Calculated properties

Crystal & Space group & System & Functional & Remark & Result \\
\hline
Cs$_{2}$NaWF$_{6}$ & Fm-3m, #225 & - & r2SCAN+D3(BJ)+SOC & - & ΔH$_{f}$ -2.64 eV per atom \\
TiCaW metallic glass (atomic ratio Ti:Ca:W = 70:24:6) & - & - & r²SCAN & a learned potential made the glass; the alloy has partly unmixed; this method failed its lab check & κ$_{total}$ at 300 K 3.99 W/(m·K); charge-carrier thermal conductivity at 300 K 3.43 W/(m·K); κ$_{ph}$ at 300 K 0.56 W/(m·K) \\
Cu$_{2}$As$_{2}$Se$_{5}$ & C2/m, #12 & - & r2SCAN+rVV10 & - & Re(ε) at 633 nm 5.6; imaginary dielectric function ε$_{2}$(633 nm) 8.6 \\
Li$_{2}$ZrI$_{6}$ & R-3, #148 & - & HSE & - & theoretical band gap E$_{g}$ 2.56 eV \\
AgCuAl$_{2}$S$_{4}$ & I-42m, #121 & - & r²SCAN & - & r.m.s. amplitude of thermal vibration of Ag along the c-axis at T = 298 K 0.140 Å; u$_{rms}$ of Ag perpendicular to c at 298 K 0.150 Å; r.m.s. amplitude of thermal vibration of Cu along the c-axis at T = 298 K 0.113 Å; u$_{rms}$ of Cu perpendicular to c at 298 K 0.140 Å; r.m.s. amplitude of thermal vibration of Al along the c-axis at T = 298 K 0.098 Å; u$_{rms}$ of Al perpendicular to c at 298 K 0.092 Å \\
Ca$_{2}$AuAs$_{2}$ & C2/m, #12 & - & HSE & - & theoretical SOC-corrected band gap 0.00 eV \\
amorphous Hf2Si2O5N2 & - & - & r2SCAN+rVV10 & a learned potential made the glass & density 6.23 g/cc \\
Si(SeO$_{3}$)$_{2}$ & P2$_{1}$/c, #14 & at T = 300 K & r²SCAN & - & median group speed of heat-carrying modes in the direction of poorest heat conduction 2.0 km s⁻¹; median heat-carrier lifetime in the least thermally conductive direction 22 ps \\